Computed values

Within SevenNet-0 (machine-learned potential), MgZn2O3 in F222 is found to have a volume of the unit cell (Z = 4) of 297.2 Å³.
Within GGA-PBE, antimony(III,V) oxide in #33 is found to have a unit cell volume (24 atoms) of 327.8 Å³ and a volume per atom of 13.66 Å³.
Within HSE06+D3, zinc titanium nitride in #156 is found to have a cell volume V (Z = 1) of 40.96 Å³ and a volume per atom of 10.24 Å³.
SrSnF<sub>6</sub> in #148 was studied in HSE, where its unit cell volume (hexagonal axes, 24 atoms) equals 329.2 Å³ and its volume per atom equals 13.72 Å³.
Cu<sub>7</sub>Al in #225 was studied in HSE, where its cell volume V (Z = 4) equals 391.4 Å³ and its volume per atom equals 12.23 Å³.
TlTaF<sub>6</sub> in #225 was studied in GGA-PBEsol, where its conventional cell volume (Z = 4) equals 832.2 Å³ and its volume per atom equals 26.00 Å³.
Within r²SCAN, CaLaO(BO<sub>3</sub>) in #62 is found to have a conventional cell volume of 403.2 Å³ and a number of atoms in the cell of 28.
Within vdW-DF2, indium(III) phosphate in #216 is found to have a unit cell volume of 579.2 Å³ and a number of atoms in the cell of 24.
Within r²SCAN, SnSi<sub>2</sub>CGe<sub>2</sub> in #156 is found to have a volume of the conventional unit cell (12 atoms) of 234.8 Å³ and a volume per atom of 19.57 Å³.
Within r²SCAN, Rb<sub>6</sub>CdO<sub>4</sub> in #186 is found to have a unit-cell volume of 494.3 Å³ and a number of atoms in the cell of 22.
Within GGA-PBEsol, wurtzite cadmium(II) telluride in #186 is found to have a unit cell volume (Z = 2) of 135.5 Å³ and a volume per atom of 33.87 Å³.
Within EAM (force field), TiMo in #65 (remark: doubtful: it relaxed to a cell whose proportions differ from the given one's by over 8%) is found to have a cell volume V (4 atoms) of 66.07 Å³.
Within HSEsol, LuCuSi in #186 is found to have a conventional cell volume (6 atoms) of 101.5 Å³ and a volume per atom of 16.91 Å³.
SrNiGe2 in Cmmm was studied in r²SCAN, where its cell volume V equals 317.8 Å³ and its number of atoms in the cell equals 16.
Within HSE, Ba<sub>2</sub>H<sub>2</sub>O<sub>2</sub>ClBr in #156 is found to have a volume of the unit cell of 184.6 Å³ and a number of atoms in the cell of 8.
Pt<sub>2</sub>Rh in #164 was studied in PET-OMAD-S (machine-learned potential), where its cell volume V equals 43.48 Å³ and its number of atoms in the cell equals 3.
Within PET-OMat-S (machine-learned potential), HfSi<sub>2</sub>N<sub>4</sub> in #9 is found to have a unit-cell volume of 303.8 Å³, a number of atoms in the cell of 28 and a volume per atom of 10.85 Å³.
Ta<sub>4</sub>Al<sub>3</sub> in #139 was studied in GGA-PBEsol, where its volume of the conventional unit cell (Z = 2) equals 239.1 Å³ and its volume per atom equals 17.08 Å³.
BaThTe<sub>4</sub> in #12 was studied in r²SCAN+rVV10, where its cell volume V equals 847.9 Å³ and its number of formula units Z equals 4.
EuMn<sub>2</sub>Sb<sub>2</sub> in #164 was studied in GGA-PBEsol (remark: not the ground state), where its unit cell volume (5 atoms) equals 115.9 Å³ and its volume per atom equals 23.18 Å³.
Rb3TbAc2Se6 in C2/m was studied in r²SCAN+rVV10, where its volume of the unit cell (24 atoms) equals 817.0 Å³.
TaSnS<sub>2</sub> in #194 was studied in r²SCAN, where its cell volume (Z = 2) equals 167.6 Å³ and its volume per atom equals 20.95 Å³.
ordered Cd<sub>0.6</sub>Hg<sub>0.4</sub>Se in #160 was studied in GGA-PBEsol, where its unit-cell volume (hexagonal axes) equals 852.4 Å³, its number of atoms in the cell equals 30 and its volume per atom equals 28.41 Å³.
Within r²SCAN, Y<sub>7</sub>Ni<sub>2</sub>S<sub>2</sub> in #44 is found to have a unit cell volume (Z = 2) of 523.2 Å³.
Within PET-OMAD-S+D3(BJ) (machine-learned potential), NaLiIn2Te4 in I-4 is found to have a cell volume of 534.9 Å³, a number of atoms in the cell of 16 and a volume per atom of 33.43 Å³.
Within GGA-PBEsol, Nb2Cr2CN in P4mm is found to have a unit-cell volume (6 atoms) of 66.54 Å³ and a volume per atom of 11.09 Å³.
Hf<sub>4</sub>Al<sub>3</sub> in #191 was studied in r²SCAN+rVV10, where its cell volume V equals 132.3 Å³, its number of atoms in the cell equals 7 and its volume per atom equals 18.90 Å³.
cubic indium(III) nitride was studied in DFT-LDA, where its unit-cell volume (Z = 4) equals 120.0 Å³.
Within vdW-DF-cx, TlSmS<sub>2</sub> in #166 is found to have a unit cell volume (hexagonal axes, 12 atoms) of 316.9 Å³.
BiGaO3 in C2/m was studied in SevenNet-l3i5 (machine-learned potential), where its cell volume V (20 atoms) equals 276.3 Å³.
Within r²SCAN+rVV10, C<sub>6</sub>H<sub>17</sub>Ag<sub>2</sub>N<sub>3</sub>O<sub>5</sub>S<sub>2</sub> in #4 is found to have a cell volume of 663.6 Å³ and a number of formula units Z of 2.
PdAg in #227 was studied in DFT-LDA, where its conventional cell volume equals 479.9 Å³ and its number of formula units Z equals 16.